K2Na2SeTe (space group P4mm, tetragonal) by r²SCAN+D3(BJ) => unit cell volume 185.1 Å³, number of formula units Z 1, volume per atom 30.85 Å³
Mg5S2Te3 (space group I-4m2) by r²SCAN => conventional cell volume (20 atoms) 575.6 Å³
Sr2OIBr (space group Ima2, orthorhombic) by r²SCAN+SOC => cell volume V 604.8 Å³, number of formula units Z 4
BaAg2GeSe3S (space group Cm, monoclinic) by r²SCAN => unit cell volume (Z = 2) 417.4 Å³